Calculated properties

DFT (PBEsol) predicts that Zn₃Si₂GeP₆ (C2) has a cell volume of 455.9 Å³, a number of atoms in the cell of 24 and a volume per atom of 18.99 Å³.
DFT (r2SCAN) gives CdSnSb2 (I-42d) a unit-cell volume of 559.8 Å³ and a number of atoms in the cell of 16.
DFT (PBEsol) gives B₄PBiSb₂ (R3m) a unit cell volume (hexagonal axes, 24 atoms) of 403.0 Å³.
DFT (r2SCAN) predicts that LaCeO₂ (R-3m) has a volume of the unit cell (hexagonal axes) of 197.4 Å³, a number of formula units Z of 3 and a volume per atom of 16.45 Å³.
MACE-MPA-0 (machine-learned potential) gives Sc₃GaN (Pm-3m) a unit-cell volume (Z = 1) of 84.07 Å³.
hybrid DFT (HSE06) gives thorium nitride fluoride (P6₃mc) a unit cell volume (12 atoms) of 189.7 Å³ and a volume per atom of 15.81 Å³.
DFT (r2SCAN) predicts that AuTaO4 (Cmmm) has a volume of the unit cell of 168.1 Å³ and a number of formula units Z of 2.
DFT (PBE) gives CoNiSi (F-43m) (remark: doubtful) a unit cell volume (Z = 4) of 155.0 Å³ and a volume per atom of 12.92 Å³.